{"compound": "Cu₃Pt₃Se₈", "space_group": "R3̄m, #166", "method": "r²SCAN", "PDOS(EF) of copper 3d orbitals per eV per atom of Cu": 0.44, "PDOS(EF) of platinum 5d orbitals per eV per atom of Pt": 0.049, "PDOS(EF) of selenium 4p orbitals per eV per atom of Se": 0.28}
{"compound": "YTa₂N₄", "space_group": "Cmcm, #63", "method": "r²SCAN", "PDOS(EF) of yttrium 4d orbitals per eV per atom of Y": 0.026, "PDOS(EF) of tantalum 5d orbitals per eV per atom of Ta": 0.40, "PDOS(EF) of nitrogen 2p orbitals per eV per atom of N": 0.062}
{"compound": "Ca5Au2In", "space_group": "I4/mcm", "method": "r²SCAN", "PDOS(EF) of calcium 3d orbitals per eV per atom of Ca": 0.41, "PDOS(EF) of gold 5d orbitals per eV per atom of Au": 0.033, "PDOS(EF) of indium 5s orbitals per eV per atom of In": 0.019, "PDOS(EF) of indium 5p orbitals per eV per atom of In": 0.69}
{"compound": "LaCo₄Ga", "space_group": "P6/mmm, #191", "method": "r²SCAN", "PDOS(EF) of lanthanum 5d orbitals per eV per atom of La": 0.52, "PDOS(EF) of lanthanum 4f orbitals per eV per atom of La": 0.073, "PDOS(EF) of cobalt 3d orbitals per eV per atom of Co": 0.71, "PDOS(EF) of gallium 4s orbitals per eV per atom of Ga": 0.037, "PDOS(EF) of gallium 4p orbitals per eV per atom of Ga": 0.40}